1. RaGaAlO4 (P321): r2SCAN with spin–orbit coupling r2SCAN gap with the coupling 3.84 eV
2. Ba2SnAs2 (P21/c): r2SCAN with spin–orbit coupling r2SCAN gap with the coupling 0.61 eV
3. K₂LiGaAs₂ (No. 64): r2SCAN with spin–orbit coupling r2SCAN gap with the coupling 1.26 eV
4. C₁₀H₆N₂O₄Se₂ (No. 14): r2SCAN with spin–orbit coupling r2SCAN gap with the coupling 1.15 eV
5. BiTiNbO6 (P1): r2SCAN with spin–orbit coupling r2SCAN gap with the coupling 2.63 eV
6. CaMg₆ZnO₈ (No. 123): r2SCAN with spin–orbit coupling r2SCAN gap with the coupling 3.75 eV
7. Tl₄SiS₄ (No. 9): r2SCAN with spin–orbit coupling r2SCAN gap with the coupling 1.87 eV [measured: Tl4SiS4 (phase not stated): band gap 2.2 eV]
8. NaCd₂InO₄ (No. 121): r2SCAN with spin–orbit coupling r2SCAN gap with the coupling 1.01 eV
9. C9H6Br3N (P-1): r2SCAN with spin–orbit coupling r2SCAN gap with the coupling 3.10 eV
10. SrPdO₃ (No. 20): r2SCAN with spin–orbit coupling r2SCAN gap with the coupling 1.17 eV
11. Sc(SH)S (No. 36): r2SCAN with spin–orbit coupling r2SCAN gap with the coupling 1.62 eV
12. sodium octafluorotantalate (Na₃TaF₈) (No. 15): r2SCAN with spin–orbit coupling r2SCAN gap with the coupling 5.64 eV